We ran r²SCAN on monoclinic Sc8As4S3 [C2/m] (remark: metallic, and in good metals electrons carry most of the heat) and found that its electronic thermal conductivity by Wiedemann Franz at 300 K is 16 W/(m K), its bulk over shear modulus is 1.50, its longitudinal sound speed is 6.33 km/s, its transverse sound speed is 3.76 km/s, its mean sound speed is 4.17 km/s, its Debye temperature is 456 K and its minimum lattice thermal conductivity is 1.0 W/(m K). When cubic ZnTi3 [Pm-3n] is calculated with r²SCAN (remark: metallic, and in good metals electrons carry most of the heat), the electronic thermal conductivity by Wiedemann Franz at 300 K is 13 W/(m K), the bulk over shear modulus is 1.69, the longitudinal sound speed is 6.15 km/s, the transverse sound speed is 3.53 km/s, the mean sound speed is 3.92 km/s, the Debye temperature is 464 K and the minimum lattice thermal conductivity is 1.2 W/(m K). We ran r²SCAN on tetragonal InAg5Sr [I-4m2] (remark: metallic, and in good metals electrons carry most of the heat) and found that its electronic thermal conductivity by Wiedemann Franz at 300 K is 42 W/(m K), its bulk over shear modulus is 3.33, its longitudinal sound speed is 3.45 km/s, its transverse sound speed is 1.60 km/s, its mean sound speed is 1.80 km/s, its Debye temperature is 194 K and its minimum lattice thermal conductivity is 0.49 W/(m K). We ran r²SCAN on TmAl [Pbcm] (remark: metallic, and in good metals electrons carry most of the heat) and found that its electronic thermal conductivity by Wiedemann Franz at 300 K is 10 W/(m K), its bulk over shear modulus is 1.45, its longitudinal sound speed is 4.36 km/s, its transverse sound speed is 2.61 km/s, its mean sound speed is 2.89 km/s, its Debye temperature is 306 K and its minimum lattice thermal conductivity is 0.67 W/(m K).